Computed values

[PBEsol] CrB-type YSi, ε = +1.6% along [100], all other strain components zero: lowest optical phonon frequency at Γ (imaginary shown as negative) = 146.2 1/cm
[r²SCAN] Nb₂Fe₃Pt₄ (C2/m): closest Fe–Pt contact distance = 2.68 Å, closest Nb–Pt contact distance = 2.73 Å
[r²SCAN with spin–orbit coupling] Cu₂SiSe₃ (Cmc2₁) (remark: The undoped crystal's own electrons and holes change the coefficient by 10 μV/K or more up to 10¹⁸ per cm³ at 900 K, and the second set's often at heavier doping and lower temperature too. Those values hang on the gap, and on giving electrons and holes the same relaxation time. r2SCAN usually makes a gap too narrow. HSE06 gives these bands a gap of 1.68 eV): relaxation-time-normalized electrical conductivity of the undoped crystal at 600 K = 0.00081 ×10¹⁸ per Ω m s, relaxation-time-normalized electrical conductivity of the undoped crystal at 900 K = 0.031 ×10¹⁸ per Ω m s
[r²SCAN] HfFe4Zn8 (I4/mmm): Drude plasma energy ħΩ_p = 2.97 eV, Fermi velocity vF (rms) = 2.70 ×10⁵ m/s, product of electrical resistivity ρ and carrier mean free path λ = 16.0 ×10⁻¹⁶ Ω m², min. plasma freq. = 2.89 eV, ωp,max = 3.11 eV, product of bulk resistivity and mean free path (ρ0λ) along the optimal axis = 14.3 ×10⁻¹⁶ Ω m²